First-principles data

- MnIn2Cr2S6 [C2/m]: DFT-r2SCAN elastic constant (C44) 42.3 GPa, elastic constant (C55) 48.0 GPa, elastic constant (C66) 40.7 GPa, elastic constant (C15) -11.5 GPa, elastic constant (C25) 11.6 GPa, elastic constant (C35) 3.7 GPa
- C5H6N2NiO6 [P-1]: r2SCAN+U+rVV10 elastic constant (C44) 28.7 GPa, elastic constant (C55) 34.7 GPa, elastic constant (C66) 9.4 GPa, elastic constant (C14) -7.0 GPa, elastic constant (C15) -18.8 GPa, elastic constant (C16) 0.4 GPa
- Y4Ni3Al16 [P4/mmm]: DFT-r2SCAN elastic constant (C11) 192 GPa, elastic constant (C12) 53.5 GPa, elastic constant (C13) 42.3 GPa, elastic constant (C33) 209 GPa, elastic constant (C44) 56.1 GPa, elastic constant (C66) 88.8 GPa
- RbInBr3 [P-3]: r2SCAN+rVV10 elastic constant (C15) -1.6 GPa
- C22H16Cd2N6O8 [P-1]: r2SCAN+rVV10 elastic constant (C24) -2.8 GPa, elastic constant (C25) 0.1 GPa, elastic constant (C26) 0.4 GPa, elastic constant (C34) -4.7 GPa, elastic constant (C35) 7.3 GPa, elastic constant (C36) -6.5 GPa
- SrAu2Ge2 [I4/mmm]: DFT-r2SCAN elastic constant (C11) 133 GPa, elastic constant (C12) 30.9 GPa, elastic constant (C13) 63.1 GPa, elastic constant (C33) 128 GPa, elastic constant (C44) 31.8 GPa, elastic constant (C66) 14.9 GPa
- Sc2GaSi2 [P4/mbm]: DFT-r2SCAN elastic constant (C11) 152 GPa, elastic constant (C12) 74.7 GPa, elastic constant (C13) 62.7 GPa, elastic constant (C33) 184 GPa, elastic constant (C44) 88.4 GPa, elastic constant (C66) 68.1 GPa
- CsFeCl4 [Pnma]: r2SCAN+U+rVV10 elastic constant (C11) 19.5 GPa, elastic constant (C12) 11.4 GPa, elastic constant (C13) 8.6 GPa, elastic constant (C22) 22.3 GPa, elastic constant (C23) 7.0 GPa, elastic constant (C33) 18.7 GPa
- V2Co3Ga [Cmmm]: DFT-r2SCAN elastic constant (C44) 147 GPa, elastic constant (C55) 127 GPa, elastic constant (C66) 77.5 GPa
- Na4Cu(P3O9)2·4H2O [P-1]: DFT-r2SCAN elastic constant (C45) -3.5 GPa, elastic constant (C46) -0.3 GPa, elastic constant (C56) -2.6 GPa
- YHfCu [Cmcm]: DFT-r2SCAN elastic constant (C11) 131 GPa, elastic constant (C12) 47.8 GPa, elastic constant (C13) 62.8 GPa, elastic constant (C22) 152 GPa, elastic constant (C23) 49.4 GPa, elastic constant (C33) 151 GPa
- InGaTe [P3m1]: r2SCAN+rVV10 elastic constant (C11) 62.5 GPa, elastic constant (C12) 6.2 GPa, elastic constant (C13) 33.7 GPa, elastic constant (C33) 59.3 GPa, elastic constant (C44) 31.4 GPa, elastic constant (C14) -14.2 GPa
- Hf2CoNi [Amm2]: DFT-r2SCAN elastic constant (C44) 11.4 GPa, elastic constant (C55) 68.7 GPa, elastic constant (C66) 84.1 GPa
- Y2NiIr2 [Immm]: DFT-r2SCAN elastic constant (C44) 25.8 GPa, elastic constant (C55) 26.8 GPa, elastic constant (C66) 52.5 GPa
- ZnV2O4 [P1]: r2SCAN+U elastic constant (C45) -0.1 GPa, elastic constant (C46) -0.6 GPa, elastic constant (C56) 14.1 GPa
- SrCo4Si6 [I-42m]: DFT-r2SCAN elastic constant (C11) 297 GPa, elastic constant (C12) 61.7 GPa, elastic constant (C13) 77.4 GPa, elastic constant (C33) 333 GPa, elastic constant (C44) 106 GPa, elastic constant (C66) 14.8 GPa
- MnFe3Co4 [Im-3m]: DFT-r2SCAN elastic constant (C11) 326 GPa, elastic constant (C12) 142 GPa, elastic constant (C44) 154 GPa
- GaPSe2S2 [C2]: r2SCAN+rVV10 elastic constant (C44) 30.2 GPa, elastic constant (C55) 22.9 GPa, elastic constant (C66) 32.4 GPa, elastic constant (C15) -4.4 GPa, elastic constant (C25) -1.5 GPa, elastic constant (C35) -2.1 GPa
- Sc2Pd3Au2 [C2/m]: DFT-r2SCAN elastic constant (C44) 76.3 GPa, elastic constant (C55) 51.2 GPa, elastic constant (C66) 75.3 GPa, elastic constant (C15) -14.0 GPa, elastic constant (C25) -0.7 GPa, elastic constant (C35) 5.5 GPa
- YAsP4 [P21/m]: DFT-r2SCAN elastic constant (C11) 114 GPa, elastic constant (C12) 38.0 GPa, elastic constant (C13) 35.3 GPa, elastic constant (C22) 158 GPa, elastic constant (C23) 39.0 GPa, elastic constant (C33) 145 GPa
- CuAgAu4 [C2/m]: DFT-r2SCAN elastic constant (C11) 178 GPa, elastic constant (C12) 139 GPa, elastic constant (C13) 119 GPa, elastic constant (C22) 158 GPa, elastic constant (C23) 134 GPa, elastic constant (C33) 182 GPa
- Sc5As4S [Immm]: DFT-r2SCAN elastic constant (C11) 176 GPa, elastic constant (C12) 35.1 GPa, elastic constant (C13) 69.4 GPa, elastic constant (C22) 216 GPa, elastic constant (C23) 34.5 GPa, elastic constant (C33) 176 GPa
- KSmP2S6 [P21]: DFT-r2SCAN elastic constant (C44) 17.2 GPa, elastic constant (C55) 10.0 GPa, elastic constant (C66) 17.7 GPa, elastic constant (C15) 0.3 GPa, elastic constant (C25) 1.6 GPa, elastic constant (C35) 7.0 GPa
- TbCrB4 [Pbam]: DFT-r2SCAN elastic constant (C11) 516 GPa, elastic constant (C12) 62.1 GPa, elastic constant (C13) 73.6 GPa, elastic constant (C22) 513 GPa, elastic constant (C23) 79.0 GPa, elastic constant (C33) 397 GPa